Computed values

Formula; Space group; Functional; Result
H3K2Pd; Immm, no. 71; r2SCAN+rVV10; magnetic moment per atom 0.00 μB per atom
Pd2RhTh; P4/mmm, no. 123; r2SCAN; "D_calc 12.68 g/cm3; decomposition energy ΔEd (compound minus competing phases) 4 meV per atom; cohesive energy per atom 5.82 eV per atom; electronic DOS g(EF) 0.44 per eV per atom"
Ag5BrTe2; Pnma, no. 62; r2SCAN; "G-modulus 10.1 GPa; Young modulus 28.1 GPa"
Cl6LiMoRb2; R3, no. 146; r2SCAN; "D_calc 3.08 g/cm3; decomposition energy ΔEd (compound minus competing phases) 6 meV per atom; cohesive energy per atom 3.49 eV per atom"